When Al₄Ni₅Si (No. 123) is calculated with RPA@PBEsol (remark: doubtful: it includes the strain energy of another functional's geometry), the formation energy is -0.54 eV per atom. When a (010) slab of Ga₂Zr (No. 65) is calculated with RPBE, the adsorption energy of N by RPBE is -0.48 eV. We ran DFT (LDA) on BiLaO₆Pt (No. 149) (remark: doubtful) and found that its hole mass (harmonic mean over directions) is 1.833 m_e. We ran r2SCAN+rVV10 on Si₀.₅₉Al₀.₄₁O₀.₉₄N₀.₅₇ glass (remark: a learned potential made the glass) and found that its density is 2.938 g/cm³, its Young's modulus is 164.150 GPa, its mean coordination of the cations is 4.185, its mean bond length is 1.756 Å and its formation energy is -2.265 eV/atom. When MgBeCl4 (Cmcm) is calculated with r2SCAN+rVV10, the density is 2.38 g/cm³, the energy above competing phases is 49 meV/atom and the cohesive energy is 3.73 eV/atom. When I4/mcm Fe2B(101) on I4/mmm Pt2Si(112) is calculated with r2SCAN+rVV10, the work of separation is 3.44 J/m², the shortest distance across is 2.19 Å and the contact potential is -1.14 eV. We ran DFT-r2SCAN on TiNb6Au (Amm2) and found that its interband ε2 (3 eV) is 17 and its interband ε2 (5 eV) is 14. When Al₂As₇In₅ (No. 160) is calculated with DFT-HSE06 (remark: doubtful: it includes the strain energy of another functional's geometry), the formation energy is -0.42 eV per atom.